Calculated properties

RuZnSn [I4/mmm]
functional: r2SCAN
remark: elastically unstable
mass density: 9.48 g/cm3

InSb₀.₀₆₈N₀.₉₃₂ [P6₃mc], random substitutional alloy
functional: r2SCAN
mean In–N NN distance: 2.18 angstrom
mean In–Sb NN distance: 2.67 angstrom

SrMg₂Al₂N₄ [Cm], at 300 K
functional: r2SCAN
frequency at which the normalised accumulated lattice thermal conductivity reaches 50%: 88 1/cm
frequency at which the normalised accumulated lattice thermal conductivity reaches 90%: 356 1/cm

SiP2O7 [P63/m], interstitial H, in the growth that favours it most
functional: r2SCAN with HSE06 band edges
defect formation energy at the valence band maximum (q = +1): -1.94 eV
defect formation energy at the valence band maximum (q = 0): 3.07 eV
defect formation energy at the valence band maximum (q = -1): 7.42 eV

Sc8N7 [Fm-3m]
functional: phonons alone in PBEsol, at 300 K
electron mean free path λ (300 K): 15.1 nm

MnAl₈B₁₈ [R3̄m], double counting: fixed, bands: r2scan, kelvin: 600
functional: r2SCAN+DMFT at 600 K with a fixed double counting
minimum of the magnetic-ion character at the VBM and at the CBM (DMFT, 0 if gapless or if the gap is set by a wide band): 0.00 %

rock-salt tantalum(IV) carbide [Fm3̄m], -1.2% biaxial strain in the (111) plane
functional: HSE06
theoretical electronic band gap: 0.0 eV

B20 manganese silicide [P2₁3]
functional: TPSS
total magnetic moment per atom: 0.5 Bohr magnetons per atom
experiment: saturation moment per atom 0.2 μB (B20, spontaneous moment per Mn; helimagnetic in zero field)

FrAl₂F₇ [P2/m]
functional: r2SCAN
me*: 0.48 m₀

Pm6ReO12 [R-3]
functional: r2SCAN
magnitude of the Re spin magnetic moment with spin-orbit coupling, excluding 4f moments: 0.38 μ_B
net spin magnetic moment with spin-orbit coupling, excluding 4f moments: 0.77 μB per formula unit

HgAlSF [P3m1]
functional: HSE06+D3
average volume per atom: 24 A^3/atom

YScO3 [R32]
functional: r2SCAN
heat of formation: -3.8 eV per atom

Mg₉InAl₂ [P4/mmm]
functional: r2SCAN
remark: metallic, and in good metals electrons carry most of the heat
Pugh ratio (K/G): 1.78
longitudinal wave velocity: 5.71 km/s
sound velocity vT (shear mode): 3.23 km/s
mean sound speed: 3.60 km/s
characteristic Debye temperature Θ: 387 K
minimum lattice contribution to the thermal conductivity: 0.88 W m⁻¹ K⁻¹

Gd₃Co₂Ge₃ [Cmcm]
functional: r2SCAN
μ_0M_s: 1.42 T
DOS spin polarization at EF: 7 %

InGaAl₃Sb₅ [R3m], R3m order with 7% unlike pairs
functional: PBEsol
ΔE relative to the R3m ordered structure (14% unlike pairs): 0.236 meV atom⁻¹

LaCuSi [P6̄m2]
functional: HSE06
theoretical electronic band gap: 0.0 eV